DFT results

When MnCo3 (space group P4/mmm, No. 123) is calculated with DFT (r2SCAN), the shortest Co–Co distance is 2.42 Å and the minimum Mn–Co interatomic distance is 2.52 Å.

When Ca2Ni4Ga3Sn (space group P-4m2, No. 115) is calculated with DFT (r2SCAN), the minimum Ni–Ga interatomic distance is 2.37 Å, the minimum Ni–Sn interatomic distance is 2.51 Å and the minimum Ca–Ni interatomic distance is 3.11 Å.

We ran DFT (r2SCAN) on NiPt2Se4 (space group Fd-3m, No. 227) and found that its minimum Ni–Se interatomic distance is 2.33 Å and its minimum Pt–Se interatomic distance is 2.53 Å.

We ran DFT (r2SCAN) on V3Zn4 (space group P21/m) and found that its shortest V–V distance is 2.51 Å and its shortest Zn–Zn distance is 2.55 Å.

When TiNiH3 (space group Cmcm) is calculated with DFT (r2SCAN), the minimum Ni–H interatomic distance is 1.61 Å and the minimum Ti–H interatomic distance is 1.98 Å.

We ran DFT (r2SCAN) on V2W4Al3C3 (space group C2/c, No. 15) and found that its minimum V–C interatomic distance is 2.03 Å, its minimum W–C interatomic distance is 2.09 Å and its minimum W–Al interatomic distance is 2.75 Å.

We ran DFT (r2SCAN) on Ti (space group Fmmm) and found that its shortest Ti–Ti distance is 2.75 Å.

When La3Cu2Ag2 (space group C2/m) is calculated with DFT (r2SCAN), the shortest Cu–Cu distance is 2.47 Å, the minimum Cu–Ag interatomic distance is 2.77 Å and the minimum La–Cu interatomic distance is 3.02 Å.

We ran r2SCAN+rVV10 on BaCaAu2Sb2 (space group P-3m1, No. 164) and found that its minimum Au–Sb interatomic distance is 2.73 Å, its minimum Ca–Au interatomic distance is 3.26 Å and its minimum Ba–Sb interatomic distance is 3.55 Å.

We ran r2SCAN+rVV10 on C10H20I2Si2 (space group P-1, No. 2) and found that its minimum C–H interatomic distance is 1.09 Å, its shortest C–C distance is 1.34 Å, its minimum Si–C interatomic distance is 1.87 Å and its minimum C–I interatomic distance is 2.12 Å.

When NaSr3CoO6 (space group R-3c, No. 167) is calculated with r2SCAN+U, the minimum Co–O interatomic distance is 1.90 Å, the minimum Na–O interatomic distance is 2.34 Å and the minimum Sr–O interatomic distance is 2.53 Å.

When TlAgTeBr6 (space group P312, No. 149) is calculated with r2SCAN+rVV10, the minimum Te–Br interatomic distance is 2.73 Å, the minimum Ag–Br interatomic distance is 2.85 Å and the minimum Tl–Br interatomic distance is 3.23 Å.

When C21H21ClSn (space group R3, No. 146) is calculated with r2SCAN+rVV10, the minimum C–H interatomic distance is 1.08 Å, the shortest C–C distance is 1.39 Å, the minimum Sn–C interatomic distance is 2.16 Å and the minimum Sn–Cl interatomic distance is 2.43 Å.

We ran r2SCAN+rVV10 on Er2GeCl2 (space group P-3m1) and found that its minimum Er–Cl interatomic distance is 2.78 Å and its minimum Er–Ge interatomic distance is 2.80 Å.

We ran DFT (r2SCAN) on BaSm2PdO5 (space group P4/mbm, No. 127) and found that its minimum Pd–O interatomic distance is 2.00 Å, its minimum Sm–O interatomic distance is 2.28 Å and its minimum Ba–O interatomic distance is 2.95 Å.

When Mg2SnSiN4 (space group I-42m) is calculated with DFT (r2SCAN), the minimum Si–N interatomic distance is 1.77 Å, the minimum Mg–N interatomic distance is 2.06 Å and the minimum Sn–N interatomic distance is 2.09 Å.